Within PET-OMat-S (machine-learned potential), rock-salt LaSe (space group Fm-3m, no. 225) is found to have a conventional cell volume (8 atoms) of 227.4 Å³.
N1 Zr2 (space group Pnnm, no. 58) was studied in DFT (PBEsol), where its conventional cell volume (Z = 2) equals 94.34 Å³ and its volume per atom equals 15.72 Å³.
Ge6 Si1 Sn5 (space group P31m, no. 157) was studied in r2SCAN meta-GGA, where its conventional cell volume (Z = 1) equals 327.8 Å³.
Within r2SCAN meta-GGA, Cs3 O4 Pt1 (space group I4/mmm, no. 139) is found to have a conventional cell volume (16 atoms) of 368.6 Å³.
GdCuOSe (space group P4/nmm) was studied in HSE06 hybrid DFT, where its conventional cell volume (8 atoms) equals 135.3 Å³.
Within r2SCAN meta-GGA, Pt1 Sb2 Sr2 (space group Cmc2_1, no. 36) is found to have a conventional cell volume (20 atoms) of 609.8 Å³.
Ca1 P1 Pt1 (space group P6_3/mmc, no. 194) was studied in r2SCAN meta-GGA, where its conventional cell volume (6 atoms) equals 119.6 Å³.
Ca1 I2 (space group P-62m, no. 189) was studied in r2SCAN meta-GGA, where its conventional cell volume equals 316.9 Å³ and its number of formula units Z equals 3.